DFT results

PET-MAD-S 1.6 (machine-learned potential) gives TiSnSe₄ (space group P222₁) a lowest ω_opt(Γ) (< 0 if imaginary) of 40.23 1/cm, an isotropic average of the lattice thermal conductivity tensor at 300 K of 1.135 W/mK and a Tr(κL)/3 at 300 K with zero isotopic mass variance of 1.151 W/mK.
DFT (PBEsol) gives Ti₃WRu₂ (space group P4/mmm) a lowest ω_opt(Γ) (< 0 if imaginary) of 101.4 1/cm, a ρph(300 K) in the ab plane of 8.993 μΩ-cm, a c-axis electron-phonon resistivity at 300 K of 12.51 μΩ-cm, an e-ph coupling constant of 0.327 and a conduction-electron mean free path at 300 K of 10.69 nm.
Measurements on HfO2 (monoclinic, P21/c) find a thermal conductivity of 1.14 W/(m K). DFT (r2SCAN) gives HfO2 (space group Pca21) a lowest ω_opt(Γ) (< 0 if imaginary) of 124.5 1/cm, an isotropic average of the lattice thermal conductivity tensor at 300 K of 11.46 W/mK and a Tr(κL)/3 at 300 K with zero isotopic mass variance of 11.49 W/mK.
DFT (PBEsol) gives Al2CO (space group R-3m) (+3% biaxial strain in the (11-20) plane) a lowest ω_opt(Γ) (< 0 if imaginary) of 131.5 1/cm.
PET-MAD-S 1.6 (machine-learned potential) gives TiWPtAl3 (space group Amm2) (-2% uniaxial strain along [010]) a lowest ω_opt(Γ) (< 0 if imaginary) of 99.61 1/cm.
hybrid DFT (HSE06) gives Os₃As₂ (space group P-3m1) (+1.5% shear strain between [0001] and [11-20]) a lowest ω_opt(Γ) (< 0 if imaginary) of 81.14 1/cm.
hybrid DFT (HSE06) gives RbLiSnCl₆ (space group P312) (+1.6% biaxial strain in the (0001) plane, other dimensions held) a lowest ω_opt(Γ) (< 0 if imaginary) of 43.79 1/cm.
DFT (PBEsol) gives Li₂LaInTe₄ (space group P2/m) a lowest ω_opt(Γ) (< 0 if imaginary) of 26.70 1/cm.
DFT (r2SCAN) predicts that Ag₂HgBr₂I₂ (space group P1) (+1.5% biaxial strain in the (010) plane) has a lowest ω_opt(Γ) (< 0 if imaginary) of 21.92 1/cm, an average ε∞ of 4.538 and an isotropically averaged refractive index n(λ → ∞) of 2.130.
DFT (PBEsol) gives Sc₃AlN (space group P6₃/mmc) a lowest ω_opt(Γ) (< 0 if imaginary) of 124.0 1/cm.
rVV10 predicts that C₂₆H₁₆ (space group P-1) (at 1 GPa) (remark: doubtful: the cell isn't fully relaxed) has a lowest ω_opt(Γ) (< 0 if imaginary) of 53.98 1/cm.
DFT (LDA) gives CsCl-type RuAl (-1.5% biaxial strain in the (110) plane) a lowest ω_opt(Γ) (< 0 if imaginary) of 320.6 1/cm.
DFT (PBEsol) gives alpha-TiAu (+2.4% uniaxial strain along [001]) a lowest ω_opt(Γ) (< 0 if imaginary) of 102.0 1/cm.
MACE-MPA-0 (machine-learned potential) gives RbCu2VS4 (space group Ama2) (+2.25% shear strain between [100] and [010]) a lowest ω_opt(Γ) (< 0 if imaginary) of 37.95 1/cm.
DFT (PBEsol) predicts that BaCaSbF (space group P4/nmm) has a lowest ω_opt(Γ) (< 0 if imaginary) of 45.85 1/cm.
PET-MAD-S 1.6 (machine-learned potential) predicts that La₃AlO (space group Pm-3m) has a lowest ω_opt(Γ) (< 0 if imaginary) of 71.28 1/cm.
BEEF-vdW gives ordered Rb₀.₅K₀.₅CdAs (space group P-3m1) a lowest ω_opt(Γ) (< 0 if imaginary) of 34.93 1/cm.
DFT (PBEsol) predicts that MgPt₂In (space group I4/mmm) (+3% biaxial strain in the (001) plane, other dimensions held) has a lowest ω_opt(Γ) (< 0 if imaginary) of 66.29 1/cm.
MACE-MPA-0 (machine-learned potential) gives Mn2CoMoO6 (space group R3) (remark: doubtful: it relaxed to a cell whose proportions differ from the given one's by over 8%) a lowest ω_opt(Γ) (< 0 if imaginary) of 77.18 1/cm.
DFT (PBEsol) predicts that Rh₃Al₅ (space group Cmm2) has a lowest ω_opt(Γ) (< 0 if imaginary) of -71.13 1/cm.
SevenNet-0 (machine-learned potential) gives Ta2AgCu5 (space group P4/mmm) a lowest ω_opt(Γ) (< 0 if imaginary) of 38.14 1/cm.
DFT (PBEsol) predicts that BAl3P3Sb (space group Pmm2) has a lowest ω_opt(Γ) (< 0 if imaginary) of 54.40 1/cm.
DFT (r2SCAN) predicts that Mg₂CuGaSe₄ (space group I-42m) has a lowest ω_opt(Γ) (< 0 if imaginary) of 68.05 1/cm, an average ε∞ of 6.136 and an isotropically averaged refractive index n(λ → ∞) of 2.477.
AM05 predicts that LaYHgZn (space group F-43m) has a lowest ω_opt(Γ) (< 0 if imaginary) of 86.30 1/cm.